Computed values

Within r2SCAN meta-GGA, Ba13F43Y6 in R3 is found to have a mean atomic volume of 16.4 A^3/atom.
IrO6SrV in C2 was studied in r2SCAN meta-GGA, where its paramagnetic Curie–Weiss temperature equals -54 K.
Within r2SCAN and r2SCAN+rVV10, AgAlGeSe4 in I-4 is found to have a n_o of 2.558 and a n (E ∥ c) of 2.591.
Within PET-OMat-S (machine-learned potential), AcAg2BSSe3 in P1 is found to have a mean atomic volume of 22.6 A^3/atom.
LaCuSi3 in Cmmm was studied in r2SCAN meta-GGA, where its real part of the dielectric function at 633 nm equals -2.4 and its ε″(633 nm) equals 18.
MgP2 in P2_1/c was studied in r2SCAN meta-GGA, where its m_e* (DOS) equals 0.46 m_0, its effective density of states at the conduction band edge at 300 K equals 7.9e+18 cm⁻³, its gap to the next-higher conduction band equals 0.28 eV, its m_h equals 0.87 m_0, its effective hole mass for density of states calculations equals 4.4 m_0 and its valence-band effective DOS at 300 K equals 2.3e+20 cm⁻³.
Ga2AsSe4 in P4/nnc was studied in r2SCAN+rVV10, where its m* of holes parallel to the (001) plane equals 0.65 m_0 and its effective mass of holes in the c direction equals 4.4 m_0.
Within r2SCAN meta-GGA, Cu2GeO3 in Cc is found to have a high-frequency edge of the phonon DOS of 789 cm-1, a highest Γ-point LO phonon wavenumber of 789 cm-1, a mean vibrational frequency of 314 cm-1, a Debye temperature Θ_D based on the mean phonon frequency ⟨ω⟩ of 602 K, a width of the widest forbidden frequency range between phonon bands of 142 cm-1 and a zero-point energy of 58.4 meV/atom.